Computed values

r²SCAN+rVV10 run on BaHPO4·H2O (space group P1) finished: unit-cell volume = 111.0 Å³, number of atoms in the cell = 10
HSE06 hybrid DFT run on Zr₄Hf (space group Immm, No. 71) finished: cell volume = 230.3 Å³, number of formula units Z = 2
DFT (PBEsol) run on Pd₂YP₂ (space group P4/nmm, No. 129) finished: unit cell volume = 165.5 Å³, number of formula units Z = 2, volume per atom = 16.55 Å³
MS0 run on OsRbF₆ (space group R3̄, No. 148) finished: cell volume (hexagonal axes, Z = 3) = 387.8 Å³
r2SCAN meta-GGA run on TiSc₃N₄ (space group P2/c, No. 13) finished: unit cell volume = 173.9 Å³, number of atoms in the cell = 16, volume per atom = 10.87 Å³
MS0 run on Li3As (space group Fm-3m) finished: unit cell volume (Z = 4) = 219.6 Å³, volume per atom = 13.72 Å³
r2SCAN meta-GGA run on Li2NiF6 (space group P42/mnm) finished: cell volume V = 177.1 Å³, number of atoms in the cell = 18
r2SCAN meta-GGA run on Pt₅W (space group Amm2, No. 38) finished: volume of the conventional unit cell = 184.6 Å³, number of atoms in the cell = 12